Simulation summary

| Formula | Symmetry | Theory | Result |
|---|---|---|---|
| MnSbSe5Sr2 | Cmc2_1 | r2SCAN+rVV10 | spontaneous magnetization 0.20 T; spin polarisation P(EF) 71 % |
| Mn2O3F | C2 | r2SCAN+U | spontaneous magnetization 1.36 T; spin polarisation P(EF) 100 % |
| AsCrNaO | Pmma | r2SCAN meta-GGA | spontaneous magnetization 0.35 T; spin polarisation P(EF) 88 % |
| Ta3Mn4Al | P4/mmm | r2SCAN meta-GGA | spontaneous magnetization 0.56 T; spin polarisation P(EF) -21 % |
| Co3MnS4 | P-43m | r2SCAN meta-GGA | spontaneous magnetization 0.30 T |
| Fr2I6InO18 | R-3 | r2SCAN meta-GGA | spontaneous magnetization 0.024 T; spin polarisation P(EF) -73 % |
| Ta3Fe20B6 | Fm-3m | r2SCAN meta-GGA | spontaneous magnetization 1.61 T; spin polarisation P(EF) -56 % |
| MgSc5Sn3 | P6_3/mcm | r2SCAN meta-GGA | spontaneous magnetization 0.16 T; spin polarisation P(EF) 42 % |
| MnAu6Ge | I4/mmm | r2SCAN meta-GGA | spontaneous magnetization 0.36 T; spin polarisation P(EF) -13 % |
| ordered Hf0.5Ti0.5Zn2 | F-43m | r2SCAN meta-GGA | spontaneous magnetization 0.31 T; spin polarisation P(EF) 15 % |
| Ba3O9Ru2 | R-3c | r2SCAN meta-GGA | spontaneous magnetization 0.23 T; spin polarisation P(EF) 100 % |
| C22H24CuN14O6 | P-1 | r2SCAN+rVV10 | spontaneous magnetization 0.018 T |